r²SCAN predicts that AgCrF4 in P21/c has a ν (strongest IR line) of 524 1/cm, an I_IR of the most intense line of 459 km/mol per formula unit, a summed intensity of all IR-active modes per unit volume of 24.29 km/mol per Å³, a strength of the most intense infrared absorption line normalised to the summed strength of all lines of 24 % and a highest Γ-point phonon frequency without LO–TO splitting of 623 1/cm.